1. KAgMgSnO$_{4}$ (space group #14): HSEsol total spin moment per formula unit 0.00 μB